DFT results

r²SCAN predicts that Ga4 La3 Sc4 (Immm, no. 71) has an energy above hull of 48 meV/atom, a cohesive energy of 4.10 eV/atom, a states at Fermi level of 0.64 per eV per atom, an unenhanced Sommerfeld coefficient of 16.6 mJ/(mol K²) and a density of 5.24 g/cm³.
r²SCAN gives YNiSn2 (Cmcm) an energy above hull of 60 meV/atom, a cohesive energy of 4.36 eV/atom, a states at Fermi level of 0.41 per eV per atom, an unenhanced Sommerfeld coefficient of 3.84 mJ/(mol K²), a density of 7.31 g/cm³ and a formation energy with spin-orbit coupling of -0.540 eV/atom.
r²SCAN predicts that B2 Co1 Mn2 (P4/mbm, no. 127) has an energy above hull of 9 meV/atom, a cohesive energy of 5.12 eV/atom, a states at Fermi level of 0.34 per eV per atom, an unenhanced Sommerfeld coefficient of 4.00 mJ/(mol K²) and a density of 6.97 g/cm³.
r²SCAN predicts that Mo1 Ta4 V1 (P4/mmm, no. 123) has an energy above hull of 41 meV/atom, a cohesive energy of 7.10 eV/atom, a states at Fermi level of 1.02 per eV per atom, an unenhanced Sommerfeld coefficient of 14.46 mJ/(mol K²), a density of 14.22 g/cm³ and a formation energy with spin-orbit coupling of -0.083 eV/atom.
r²SCAN predicts that Au2 Nb5 (I4/mmm, no. 139) has an energy above hull of 32 meV/atom, a cohesive energy of 5.69 eV/atom, a states at Fermi level of 0.92 per eV per atom, an unenhanced Sommerfeld coefficient of 15.12 mJ/(mol K²), a density of 11.4 g/cm³ and a formation energy with spin-orbit coupling of -0.131 eV/atom.
r²SCAN predicts that Rh1 Zn5 (Cmmm, no. 65) has an energy above hull of 39 meV/atom, a cohesive energy of 2.38 eV/atom, a states at Fermi level of 0.28 per eV per atom, an unenhanced Sommerfeld coefficient of 3.90 mJ/(mol K²) and a density of 8.72 g/cm³.
r²SCAN predicts that Mn2AlC (P63/mmc) has an energy above hull of 0.0 meV/atom, a cohesive energy of 4.62 eV/atom, a states at Fermi level of 0.33 per eV per atom, an unenhanced Sommerfeld coefficient of 3.12 mJ/(mol K²) and a density of 5.47 g/cm³.
r²SCAN predicts that As2 Hf1 Mn1 (P-6m2, no. 187) has an energy above hull of 98 meV/atom, a cohesive energy of 4.57 eV/atom, a states at Fermi level of 0.48 per eV per atom, an unenhanced Sommerfeld coefficient of 4.56 mJ/(mol K²), a density of 8.41 g/cm³ and a formation energy with spin-orbit coupling of -0.735 eV/atom.
r²SCAN gives Be2 Mn3 Si4 (C2/c, no. 15) an energy above hull of 47 meV/atom, a cohesive energy of 4.23 eV/atom, a states at Fermi level of 0.15 per eV per atom, an unenhanced Sommerfeld coefficient of 3.15 mJ/(mol K²) and a density of 5.22 g/cm³.
r²SCAN gives MoRu2Zn (Fm-3m) an energy above hull of 0.0 meV/atom, a cohesive energy of 5.04 eV/atom, a states at Fermi level of 0.19 per eV per atom, an unenhanced Sommerfeld coefficient of 1.80 mJ/(mol K²) and a density of 10.78 g/cm³.
r²SCAN+rVV10 predicts that Ge1 Pb2 S5 Sn1 (Cmc2<sub>1</sub>, no. 36) has an energy above hull of 49 meV/atom, a cohesive energy of 3.76 eV/atom, a states at Fermi level of 0.04 per eV per atom, an unenhanced Sommerfeld coefficient of 0.81 mJ/(mol K²), a density of 5.80 g/cm³ and a formation energy with spin-orbit coupling of -0.466 eV/atom.
r²SCAN+rVV10 predicts that BaLaPdS3 (Cmcm) has an energy above hull of 95 meV/atom, a cohesive energy of 5.23 eV/atom, a states at Fermi level of 0.72 per eV per atom, an unenhanced Sommerfeld coefficient of 10.20 mJ/(mol K²) and a density of 5.29 g/cm³.
r²SCAN gives Ge1 Nb2 Sb2 Si1 (P-4m2, no. 115) an energy above hull of 6 meV/atom, a cohesive energy of 4.83 eV/atom, a states at Fermi level of 0.17 per eV per atom, an unenhanced Sommerfeld coefficient of 2.46 mJ/(mol K²), a density of 7.85 g/cm³ and a formation energy with spin-orbit coupling of -0.410 eV/atom.
r²SCAN predicts that Fe1 Ti5 Zn4 (P4/mmm, no. 123) has an energy above hull of 21 meV/atom, a cohesive energy of 3.63 eV/atom, a states at Fermi level of 0.38 per eV per atom, an unenhanced Sommerfeld coefficient of 9.0 mJ/(mol K²) and a density of 6.15 g/cm³.
r²SCAN predicts that Co3RuSb8 (P2/m) has an energy above hull of 43 meV/atom, a cohesive energy of 3.53 eV/atom, a states at Fermi level of 0.20 per eV per atom, an unenhanced Sommerfeld coefficient of 5.8 mJ/(mol K²), a density of 8.47 g/cm³ and a formation energy with spin-orbit coupling of -0.120 eV/atom.
r²SCAN gives Ca2 Fe1 Pt3 Si4 (P-4m2, no. 115) an energy above hull of 19 meV/atom, a cohesive energy of 5.32 eV/atom, a states at Fermi level of 0.37 per eV per atom, an unenhanced Sommerfeld coefficient of 8.7 mJ/(mol K²), a density of 8.10 g/cm³ and a formation energy with spin-orbit coupling of -0.858 eV/atom.
r²SCAN+rVV10 gives Ir1 N2 Sn1 Sr5 (P4/mmm, no. 123) an energy above hull of 15 meV/atom, a cohesive energy of 4.12 eV/atom, a states at Fermi level of 0.15 per eV per atom, an unenhanced Sommerfeld coefficient of 3.24 mJ/(mol K²), a density of 5.20 g/cm³ and a formation energy with spin-orbit coupling of -0.744 eV/atom.
r²SCAN predicts that Cu2 Sc3 Zn3 (P-62m, no. 189) has an energy above hull of 67 meV/atom, a cohesive energy of 3.32 eV/atom, a states at Fermi level of 0.70 per eV per atom, an unenhanced Sommerfeld coefficient of 13.20 mJ/(mol K²) and a density of 5.54 g/cm³.
r²SCAN gives Hf1 Pt1 Rh1 Zn1 (F-43m, no. 216) an energy above hull of 66 meV/atom, a cohesive energy of 5.62 eV/atom, a states at Fermi level of 0.66 per eV per atom, an unenhanced Sommerfeld coefficient of 6.28 mJ/(mol K²), a density of 14.34 g/cm³ and a formation energy with spin-orbit coupling of -0.876 eV/atom.
r²SCAN predicts that Ni4 Sc5 Y1 (P4/mmm, no. 123) has an energy above hull of 40 meV/atom, a cohesive energy of 4.63 eV/atom, a states at Fermi level of 0.87 per eV per atom, an unenhanced Sommerfeld coefficient of 20.6 mJ/(mol K²) and a density of 5.02 g/cm³.
r²SCAN predicts that Ge1 Pt1 Zr1 (Pnma, no. 62) has an energy above hull of 58 meV/atom, a cohesive energy of 6.15 eV/atom, a states at Fermi level of 0.07 per eV per atom, an unenhanced Sommerfeld coefficient of 0.48 mJ/(mol K²), a density of 11.6 g/cm³ and a formation energy with spin-orbit coupling of -1.050 eV/atom.
r²SCAN gives Ba2 Ga3 Pt2 Sn1 (Cm, no. 8) an energy above hull of 39 meV/atom, a cohesive energy of 4.19 eV/atom, a states at Fermi level of 0.50 per eV per atom, an unenhanced Sommerfeld coefficient of 9.52 mJ/(mol K²), a density of 8.33 g/cm³ and a formation energy with spin-orbit coupling of -0.780 eV/atom.
r²SCAN gives As3 P2 Sc6 Te1 (C2/m, no. 12) an energy above hull of 36 meV/atom, a cohesive energy of 5.07 eV/atom, a states at Fermi level of 0.19 per eV per atom, an unenhanced Sommerfeld coefficient of 5.4 mJ/(mol K²), a density of 4.57 g/cm³ and a formation energy with spin-orbit coupling of -1.588 eV/atom.
r²SCAN predicts that Cr1 Pt12 Rh3 (P4/mmm, no. 123) has an energy above hull of 11 meV/atom, a cohesive energy of 5.60 eV/atom, a states at Fermi level of 1.33 per eV per atom, an unenhanced Sommerfeld coefficient of 50.1 mJ/(mol K²), a density of 18.8 g/cm³ and a cohesive energy with spin-orbit coupling of 5.16 eV/atom.
r²SCAN gives Ni2 Pt1 Si1 (Fmmm, no. 69) an energy above hull of 51 meV/atom, a cohesive energy of 5.37 eV/atom, a states at Fermi level of 0.30 per eV per atom, an unenhanced Sommerfeld coefficient of 2.80 mJ/(mol K²), a density of 11.88 g/cm³ and a formation energy with spin-orbit coupling of -0.452 eV/atom.
r²SCAN gives Ba1 Ga3 Ir2 (Cmcm, no. 63) an energy above hull of 0.0 meV/atom, a cohesive energy of 4.77 eV/atom, a states at Fermi level of 0.39 per eV per atom, an unenhanced Sommerfeld coefficient of 5.46 mJ/(mol K²), a density of 10.35 g/cm³ and a formation energy with spin-orbit coupling of -0.615 eV/atom.
r²SCAN gives Co1 Ga1 Rh1 S4 (P4<sub>1</sub>22, no. 91) an energy above hull of 58 meV/atom, a cohesive energy of 4.16 eV/atom, a states at Fermi level of 0.26 per eV per atom, an unenhanced Sommerfeld coefficient of 4.27 mJ/(mol K²) and a density of 5.03 g/cm³.
r²SCAN predicts that Al9 Rh3 Y2 (C2/c, no. 15) has an energy above hull of 0.0 meV/atom, a cohesive energy of 4.96 eV/atom, a states at Fermi level of 0.33 per eV per atom, an unenhanced Sommerfeld coefficient of 10.8 mJ/(mol K²) and a density of 5.22 g/cm³.
r²SCAN predicts that Fe1 Nb1 Ti2 (P4/mmm, no. 123) has an energy above hull of 48 meV/atom, a cohesive energy of 5.18 eV/atom, a states at Fermi level of 0.71 per eV per atom, an unenhanced Sommerfeld coefficient of 6.76 mJ/(mol K²) and a density of 6.60 g/cm³.
r²SCAN predicts that Ag1 Si2 Y2 (C2/m, no. 12) has an energy above hull of 40 meV/atom, a cohesive energy of 4.79 eV/atom, a states at Fermi level of 0.23 per eV per atom, an unenhanced Sommerfeld coefficient of 2.70 mJ/(mol K²) and a density of 5.47 g/cm³.
r²SCAN predicts that Co1 Ga2 Mn1 Rh4 (P4/mmm, no. 123) has an energy above hull of 10 meV/atom, a cohesive energy of 4.97 eV/atom, a states at Fermi level of 0.26 per eV per atom, an unenhanced Sommerfeld coefficient of 4.96 mJ/(mol K²) and a density of 10.28 g/cm³.
r²SCAN predicts that Ag4 Ba3 Mg7 (C2/m, no. 12) has an energy above hull of 45 meV/atom, a cohesive energy of 2.26 eV/atom, a states at Fermi level of 0.66 per eV per atom, an unenhanced Sommerfeld coefficient of 21.8 mJ/(mol K²) and a density of 4.38 g/cm³.